VNiGe (#11); r2SCAN; electronic density of states at the Fermi level N(EF): 0.59 per eV per atom
Ag7SnTe6 (#146); r2SCAN+rVV10; electronic density of states at the Fermi level N(EF): 0.45 per eV per atom
MnFe (#51); r2SCAN; electronic density of states at the Fermi level N(EF): 0.57 per eV per atom
Pt6In2H (#225); r2SCAN; electronic density of states at the Fermi level N(EF): 0.52 per eV per atom
NbV2Sb (#40); r2SCAN; electronic density of states at the Fermi level N(EF): 0.40 per eV per atom
MgAu14Ge (#38); r2SCAN; electronic density of states at the Fermi level N(EF): 0.33 per eV per atom
Ra2Ge (Pnma); r2SCAN; electronic density of states at the Fermi level N(EF): 0.007 per eV per atom
Y6ZnSe4 (#63); r2SCAN+rVV10; electronic density of states at the Fermi level N(EF): 0.66 per eV per atom
TaWMo (Fmm2); r2SCAN; electronic density of states at the Fermi level N(EF): 0.45 per eV per atom
SrZnSn (P63/mmc); r2SCAN; electronic density of states at the Fermi level N(EF): 0.13 per eV per atom
Cs2LiTlBi2 (#72); r2SCAN+rVV10; electronic density of states at the Fermi level N(EF): 0.059 per eV per atom
ordered Sn0.25Ge0.75 (#115); r2SCAN; electronic density of states at the Fermi level N(EF): 0.024 per eV per atom
CaGaTeO5 (#15); r2SCAN; electronic density of states at the Fermi level N(EF): 0.11 per eV per atom
Nb3AuN (#63); r2SCAN; electronic density of states at the Fermi level N(EF): 0.61 per eV per atom
Ba2HfAs3 (#63); r2SCAN+rVV10; electronic density of states at the Fermi level N(EF): 0.17 per eV per atom
RbMnUSe3 (#63); r2SCAN+rVV10; electronic density of states at the Fermi level N(EF): 0.20 per eV per atom
Co2HfNb4Se12 (#12); r2SCAN+rVV10; electronic density of states at the Fermi level N(EF): 0.16 per eV per atom
Zr2TaRu3 (#65); r2SCAN; electronic density of states at the Fermi level N(EF): 0.54 per eV per atom
V3Rh4Pt (#51); r2SCAN; electronic density of states at the Fermi level N(EF): 0.60 per eV per atom
MnPd8Bi2 (#71); r2SCAN; electronic density of states at the Fermi level N(EF): 0.33 per eV per atom
CrMnFe2 (#71); r2SCAN; electronic density of states at the Fermi level N(EF): 0.39 per eV per atom
BiMgNi2O6 (#146); r2SCAN+U; electronic density of states at the Fermi level N(EF): 0.20 per eV per atom
CaRhIrAl2 (#129); r2SCAN; electronic density of states at the Fermi level N(EF): 0.34 per eV per atom
LaGaSi (I41md); r2SCAN; electronic density of states at the Fermi level N(EF): 0.26 per eV per atom